{"formula": "trigonal HfZr2O5Te", "sg": "P-3m1, #164", "xc": "r²SCAN+rVV10", "density ρ [g/cm3]": 7.54, "decomposition energy (negative if stable) [meV atom⁻¹]": 90, "cohesive energy [eV per atom]": 7.21}